Calculated properties

Task: estimate the r2SCAN and r2SCAN+rVV10 result for orthorhombic MgZnSe2 (Pmn2_1).
Answer: static permittivity 7.9

Task: estimate the r2SCAN meta-GGA result for tetragonal Ba2CaPd4Ge3 (P-4m2).
Answer: shear modulus 23.5 GPa, Young's modulus 63.4 GPa, Poisson ratio 0.35, density 7.16 g/cm³, hydrostatic bulk modulus 71.3 GPa and universal anisotropy index 0.18

Q: What does GGA-PBEsol give for Ca2Rh3In (R-3m)?
A: The density of states within about 0.2 eV of the Fermi level is 0.677 states/eV per atom, the shear modulus (Hill average) is 46.38 GPa, the Young's modulus (Hill average) is 122.5 GPa, the elastic constant C11 is 179.1 GPa, the elastic constant C12 is 78.41 GPa and the elastic constant C13 is 77.39 GPa.

Q: What does r2SCAN meta-GGA give for cubic LiNbCoAl (F-43m)?
A: The onset of strong absorption (10 per μm) is 1.426 eV, the reflectance at 589 nm is 68.39 %, the refractive index at 589 nm is 6.834, the extinction coefficient at 589 nm is 5.011, the refractive index at 193 nm is 2.096 and the extinction coefficient at 193 nm is 1.995.

Q: What does r2SCAN meta-GGA give for orthorhombic Hf2AsPS2 (Imm2)?
A: The permittivity at 633 nm (ε1) is 16 and the permittivity at 633 nm (ε2) is 6.7.

Q: What does r2SCAN+rVV10 with HSE06 band edges give for Pm-3m SrTiO3(100) with a Fm-3m TaN(100) overlayer (remark: this method failed a lab check: a barrier's change between two metals on one substrate)?
A: The electron barrier is 0.05 eV and the hole barrier is 3.29 eV.

Q: What does r2SCAN meta-GGA give for tetragonal BaGa4Ge3 (P4/mmm)?
A: The width of hyperbolic range is 0.00 eV and the mean interband ε2 from 800 to 2500 nm is 34.

Task: estimate the SevenNet-0 (machine-learned potential) result for BaPtNiAs2 (I-4m2).
Answer: lowest optical phonon at the zone centre (negative if imaginary) -27.33 cm⁻¹

Task: estimate the r2SCAN with HSE06 band edges result for antimony at the tellurium position (SbTe) in monoclinic Na4MgTeO6 (C2) (remark: further charges may be stable).
Answer: zero phonon line (electron capture at charge 0) 2.60 eV, relaxation energy (electron capture at charge 0) 1.47 eV, mean phonon energy (electron capture at charge 0) 55 meV, lower bound on the Huang Rhys factor (electron capture at charge 0) 26.6, classical barrier to nonradiative capture (electron capture at charge 0) 0.21 eV and emission peak if radiative (electron capture at charge 0) 1.12 eV

Q: What does r2SCAN meta-GGA give for orthorhombic CaCuScTe2S (Cmcm)?
A: The nearest neighbours (Cu–S) is 2.34 Å, the nearest neighbours (Cu–Te) is 2.61 Å, the nearest neighbours (Sc–S) is 2.70 Å and the nearest neighbours (Ca–S) is 2.92 Å.

Task: estimate the mBEEF result for monoclinic TaNbAs2 (Pc) (remark: doubtful: it includes the strain energy of another functional's geometry).
Answer: energy of formation -0.65 eV per atom

Q: What does r2SCAN+rVV10 give for the R-3c Al2O3(0001)/P6_3/mmc Ru(0001) interface (remark: an idealized interface; this method failed its lab check)?
A: The inverse interface capacitance with frozen ions is -1.0 m²/F and the added equivalent oxide thickness with frozen ions is -0.3 Å.